Simulation summary

DFT-r2SCAN predicts that In3 Sn3 Sr2 [#47] has an average volume per atom of 28.3 Å^3/atom.

DFT-r2SCAN gives Gd2 Mn1 N3 [#71] an average volume per atom of 13.3 Å^3/atom.